Simulation summary

crystal & space group & theory & remark & result \\
\hline
Au$_{4}$Ca$_{3}$P$_{2}$ & #12 & DFT-r2SCAN & - & stiffness coefficient c$_{46}$ -1.5 GPa \\
CoO$_{8}$P$_{2}$W & #11 & r²SCAN+U & - & stiffness coefficient c$_{11}$ 97.2 GPa; stiffness coefficient c$_{12}$ 26.0 GPa; stiffness coefficient c$_{13}$ 42.5 GPa; stiffness coefficient c$_{22}$ 176 GPa; stiffness coefficient c$_{23}$ 18.1 GPa; stiffness coefficient c$_{33}$ 98.0 GPa \\
C$_{13}$H$_{14}$ClN$_{5}$ & #2 & r²SCAN+rVV10 & - & stiffness coefficient c$_{45}$ -2.1 GPa; stiffness coefficient c$_{46}$ 1.6 GPa; stiffness coefficient c$_{56}$ -1.6 GPa \\
Ge$_{7}$La$_{3}$Ni$_{2}$ & #65 & DFT-r2SCAN & - & stiffness coefficient c$_{11}$ 169 GPa; stiffness coefficient c$_{12}$ 48.8 GPa; stiffness coefficient c$_{13}$ 57.0 GPa; stiffness coefficient c$_{22}$ 174 GPa; stiffness coefficient c$_{23}$ 50.4 GPa; stiffness coefficient c$_{33}$ 158 GPa \\
FeMgMn$_{5}$O$_{12}$ & #1 & r²SCAN+U+rVV10 & - & stiffness coefficient c$_{24}$ 0.2 GPa; stiffness coefficient c$_{25}$ 4.4 GPa; stiffness coefficient c$_{26}$ 1.7 GPa; stiffness coefficient c$_{34}$ -0.3 GPa; stiffness coefficient c$_{35}$ -0.1 GPa; stiffness coefficient c$_{36}$ 0.3 GPa \\
CoCuLaSi$_{2}$ & #119 & DFT-r2SCAN & - & stiffness coefficient c$_{11}$ 207 GPa; stiffness coefficient c$_{12}$ 52.1 GPa; stiffness coefficient c$_{13}$ 81.1 GPa; stiffness coefficient c$_{33}$ 186 GPa; stiffness coefficient c$_{44}$ 102 GPa; stiffness coefficient c$_{66}$ 81.2 GPa \\
Au$_{2}$SbSn & #123 & DFT-r2SCAN & - & stiffness coefficient c$_{11}$ 116 GPa; stiffness coefficient c$_{12}$ 99.4 GPa; stiffness coefficient c$_{13}$ 44.6 GPa; stiffness coefficient c$_{33}$ 169 GPa; stiffness coefficient c$_{44}$ 4.9 GPa; stiffness coefficient c$_{66}$ 65.5 GPa \\
Au$_{2}$MgSr$_{2}$Zn & #72 & DFT-r2SCAN & - & stiffness coefficient c$_{44}$ 22.3 GPa; stiffness coefficient c$_{55}$ 16.8 GPa; stiffness coefficient c$_{66}$ 22.2 GPa \\
GaGeLaNi$_{2}$ & #129 & DFT-r2SCAN & - & stiffness coefficient c$_{11}$ 186 GPa; stiffness coefficient c$_{12}$ 60.0 GPa; stiffness coefficient c$_{13}$ 102 GPa; stiffness coefficient c$_{33}$ 147 GPa; stiffness coefficient c$_{44}$ 45.8 GPa; stiffness coefficient c$_{66}$ 19.4 GPa \\
Ba$_{3}$Cu$_{2}$F$_{2}$O$_{4}$ & #139 & DFT-r2SCAN & - & stiffness coefficient c$_{11}$ 178 GPa; stiffness coefficient c$_{12}$ 78.8 GPa; stiffness coefficient c$_{13}$ 51.1 GPa; stiffness coefficient c$_{33}$ 144 GPa; stiffness coefficient c$_{44}$ 31.3 GPa; stiffness coefficient c$_{66}$ 68.9 GPa \\
Al$_{8}$Cu$_{4}$Gd & #139 & DFT-r2SCAN & - & stiffness coefficient c$_{11}$ 210 GPa; stiffness coefficient c$_{12}$ 69.6 GPa; stiffness coefficient c$_{13}$ 60.9 GPa; stiffness coefficient c$_{33}$ 215 GPa; stiffness coefficient c$_{44}$ 69.4 GPa; stiffness coefficient c$_{66}$ 83.2 GPa \\
ZnInAsTe & R3m & r²SCAN+rVV10 & - & stiffness coefficient c$_{11}$ 97.8 GPa; stiffness coefficient c$_{12}$ 38.3 GPa; stiffness coefficient c$_{13}$ 31.4 GPa; stiffness coefficient c$_{33}$ 103 GPa; stiffness coefficient c$_{44}$ 21.7 GPa; stiffness coefficient c$_{14}$ -8.2 GPa \\
CuGa$_{4}$IrSc$_{2}$ & #38 & DFT-r2SCAN & - & stiffness coefficient c$_{11}$ 169 GPa; stiffness coefficient c$_{12}$ 114 GPa; stiffness coefficient c$_{13}$ 73.2 GPa; stiffness coefficient c$_{22}$ 208 GPa; stiffness coefficient c$_{23}$ 73.8 GPa; stiffness coefficient c$_{33}$ 215 GPa \\
F$_{3}$Sn & #15 & DFT-r2SCAN & - & stiffness coefficient c$_{11}$ 42.5 GPa; stiffness coefficient c$_{12}$ 1.8 GPa; stiffness coefficient c$_{13}$ 4.3 GPa; stiffness coefficient c$_{22}$ 32.8 GPa; stiffness coefficient c$_{23}$ 12.0 GPa; stiffness coefficient c$_{33}$ 24.8 GPa \\
BiInSr & #62 & r²SCAN+rVV10 & - & stiffness coefficient c$_{11}$ 36.5 GPa; stiffness coefficient c$_{12}$ 20.5 GPa; stiffness coefficient c$_{13}$ 22.1 GPa; stiffness coefficient c$_{22}$ 53.8 GPa; stiffness coefficient c$_{23}$ 31.5 GPa; stiffness coefficient c$_{33}$ 44.3 GPa \\
AgInLa & #44 & DFT-r2SCAN & - & stiffness coefficient c$_{44}$ 21.5 GPa; stiffness coefficient c$_{55}$ 37.7 GPa; stiffness coefficient c$_{66}$ 17.9 GPa \\
Cr$_{2}$F$_{8}$W & #2 & r²SCAN+U & - & stiffness coefficient c$_{44}$ 37.2 GPa; stiffness coefficient c$_{55}$ 27.6 GPa; stiffness coefficient c$_{66}$ 12.7 GPa; stiffness coefficient c$_{14}$ 0.2 GPa; stiffness coefficient c$_{15}$ 0.6 GPa; stiffness coefficient c$_{16}$ -2.6 GPa \\
(C12H10O4N2)Cl2 & C2 & r²SCAN+rVV10 & - & stiffness coefficient c$_{11}$ 27.8 GPa; stiffness coefficient c$_{12}$ 18.6 GPa; stiffness coefficient c$_{13}$ 22.2 GPa; stiffness coefficient c$_{22}$ 25.5 GPa; stiffness coefficient c$_{23}$ 16.3 GPa; stiffness coefficient c$_{33}$ 44.3 GPa \\
AgO$_{7}$P$_{2}$Sc & #5 & DFT-r2SCAN & - & stiffness coefficient c$_{11}$ 232 GPa; stiffness coefficient c$_{12}$ 85.5 GPa; stiffness coefficient c$_{13}$ 97.7 GPa; stiffness coefficient c$_{22}$ 175 GPa; stiffness coefficient c$_{23}$ 119 GPa; stiffness coefficient c$_{33}$ 202 GPa \\
Cu$_{3}$O$_{4}$Sn & #8 & DFT-r2SCAN & - & stiffness coefficient c$_{44}$ 33.9 GPa; stiffness coefficient c$_{55}$ 38.4 GPa; stiffness coefficient c$_{66}$ 16.7 GPa; stiffness coefficient c$_{15}$ -22.3 GPa; stiffness coefficient c$_{25}$ -23.7 GPa; stiffness coefficient c$_{35}$ -38.8 GPa \\
TiCoAl2 & P4/mmm & DFT-r2SCAN & - & stiffness coefficient c$_{11}$ 232 GPa; stiffness coefficient c$_{12}$ 71.1 GPa; stiffness coefficient c$_{13}$ 93.5 GPa; stiffness coefficient c$_{33}$ 176 GPa; stiffness coefficient c$_{44}$ 131 GPa; stiffness coefficient c$_{66}$ 102 GPa \\
Y2MnAl3 & R-3m, rhombohedral & DFT-r2SCAN & - & stiffness coefficient c$_{11}$ 162 GPa; stiffness coefficient c$_{12}$ 36.2 GPa; stiffness coefficient c$_{13}$ 38.5 GPa; stiffness coefficient c$_{33}$ 161 GPa; stiffness coefficient c$_{44}$ 59.9 GPa; stiffness coefficient c$_{14}$ -3.2 GPa \\
Sr2Ge3Si & Fmmm & DFT-r2SCAN & elastically unstable & stiffness coefficient c$_{44}$ -14.0 GPa; stiffness coefficient c$_{55}$ 36.3 GPa; stiffness coefficient c$_{66}$ 16.5 GPa \\
SnTi$_{5}$ & #65 & DFT-r2SCAN & - & stiffness coefficient c$_{44}$ 76.3 GPa; stiffness coefficient c$_{55}$ 116 GPa; stiffness coefficient c$_{66}$ 74.3 GPa \\